Computed values

crystal & symmetry & functional & result \\
\hline
GaAl2P3 & P3m1 & GGA-PBEsol & cell volume (Z = 1) 122.1 Å³ \\
MgScPt4Si2 & Amm2 & PET-OMAD-S (machine-learned potential) & volume of the conventional unit cell (16 atoms) 247.5 Å³ \\
CuAu-ordered GaP0.5As0.5 & - & GGA-PBEsol & cell volume V 85.42 Å³; number of atoms in the cell 4; volume per atom 21.36 Å³ \\
hexagonal Y2ScAlO6 & P-6m2, #187 & MS2 & volume of the conventional unit cell (Z = 1) 126.5 Å³ \\
tetragonal Th2Pt2Te & I4/mmm, #139 & GGA-PBE & cell volume 262.7 Å³; number of formula units Z 2; volume per atom 26.27 Å³ \\
La3YO6 & R-3 & HSE & unit cell volume (hexagonal axes, 60 atoms) 1043 Å³; volume per atom 17.38 Å³ \\
tetragonal CeRu2Si2 & I4/mmm, #139 & r2SCANh & unit-cell volume (10 atoms) 173.5 Å³ \\
monoclinic Fe2OCl4 & C2/m, #12 & r²SCAN & unit cell volume 312.6 Å³; number of formula units Z 2; volume per atom 22.33 Å³ \\
tetragonal Mg2HfZrO6 & P4/mmm, #123 & SevenNet-0 (machine-learned potential) & conventional cell volume 138.0 Å³; number of atoms in the cell 10 \\
calcium-ferrite-type CaGa2O4 & - & r²SCAN & volume of the conventional unit cell 288.1 Å³; number of formula units Z 4; volume per atom 10.29 Å³ \\
α-ScO(OH) & - & r²SCAN & cell volume (16 atoms) 158.2 Å³; volume per atom 9.890 Å³ \\
SnGeS4 & P21 & rVV10 & unit cell volume 323.3 Å³; number of formula units Z 2; volume per atom 26.94 Å³ \\
rhombohedral MgCd3SeTe3 & R3m, #160 & DFT-LDA & unit cell volume (hexagonal axes) 754.0 Å³; number of atoms in the cell 24 \\
fcc Sc & - & DFT-LDA & unit cell volume (4 atoms) 89.31 Å³ \\
C40 TaSi2 & P6_422, #181 & r²SCAN & unit cell volume 129.7 Å³; number of formula units Z 3 \\
Sc2Au3P4 & P21/c & r2SCAN+rVV10 & volume of the unit cell (72 atoms) 1473 Å³ \\
tetragonal V2Co2SiGe & P-4m2, #115 & PET-OMat-S (machine-learned potential) & unit-cell volume 81.59 Å³; number of formula units Z 1; volume per atom 13.60 Å³ \\
trigonal KIrO2 & P-3m1, #164 & SevenNet-0 (machine-learned potential) & unit cell volume 57.05 Å³; number of atoms in the cell 4 \\
tetragonal CoCu5 & P4/mmm, #123 & MEAM (force field) & volume of the unit cell 70.42 Å³; number of formula units Z 1 \\
Ir2FeGa & Fm-3m & r²SCAN & unit-cell volume (16 atoms) 218.9 Å³; volume per atom 13.68 Å³ \\
orthorhombic MoRh2Co & Pmm2, #25 & PET-OMat-S (machine-learned potential) & unit cell volume 107.8 Å³; number of atoms in the cell 8 \\
half-Heusler TiCoSb & - & revTPSS & cell volume V 197.2 Å³; number of atoms in the cell 12 \\
monoclinic Ba6Ag5Te9 & Cm, #8 & r²SCAN & cell volume (Z = 2) 1462 Å³ \\
monoclinic CsLiAl2Te2S2 & C2/m, #12 & r2SCAN+rVV10 & volume of the unit cell 945.0 Å³; number of formula units Z 4; volume per atom 29.53 Å³ \\
orthorhombic CaZrRh2In10 & Pmmm, #47 & optB88-vdW & unit-cell volume 325.2 Å³; number of atoms in the cell 14; volume per atom 23.23 Å³ \\
cubic HfTe2 & Fd-3m, #227 & GGA-PBE & cell volume V (Z = 16) 1524 Å³ \\
Cd2SBr2 & I-4m2 & HSE06+D3 & cell volume 290.8 Å³; number of formula units Z 2 \\
W5Ag & Cmmm & optB88-vdW & volume of the unit cell 198.1 Å³; number of formula units Z 2 \\
wurtzite AlN & P6_3mc, #186 & SevenNet-0+D3(BJ) (machine-learned potential) & unit cell volume 41.58 Å³; number of atoms in the cell 4; volume per atom 10.40 Å³ \\
tetragonal Hf2PdCu2 & I4/mmm, #139 & SevenNet-l3i5 (machine-learned potential) & cell volume V (Z = 2) 164.6 Å³ \\
SrCaMgPSb & Cmc21 & HSE & unit-cell volume 572.5 Å³; number of formula units Z 4 \\
tetragonal LaRu2As2 & I4/mmm, #139 & GGA-PBE & unit cell volume 192.0 Å³; number of atoms in the cell 10 \\